Ba2CeUS6 (space group P21/c) by r²SCAN+rVV10 => total magnetic moment per atom 0.00 μB per atom
amorphous Co70P17C7B6 by r2SCAN meta-GGA (remark: a learned potential made the glass) => constant-volume specific heat (harmonic approximation, 500 K) 0.491 J g⁻¹ K⁻¹, constant-volume specific heat (harmonic approximation, 600 K) 0.500 J g⁻¹ K⁻¹
AgCuLi2O4 (space group Pmm2, orthorhombic) by OFR2 => N(E) within ~0.4 eV of EF 0.408 states/eV per atom
VSrF6 (space group R-3m, rhombohedral) by HSE06 hybrid DFT => lowest zone-center optical phonon frequency (negative if imaginary) -515.3 cm-1